Calculated properties

When LaNbF₇ (space group P2₁) is calculated with r2SCAN+rVV10, the volume is 16.5 Å³/atom.
We ran r2SCAN on CaAg11Al (space group C2/m) and found that its volume is 18.7 Å³/atom.